[DFT-HSE06] cubic PbS4Sr3 (Pm-3m, cubic) (remark: doubtful: it includes the strain energy of another functional's geometry): mixing enthalpy with respect to Fm-3m PbS and Fm-3m SrS = -16.14 meV/atom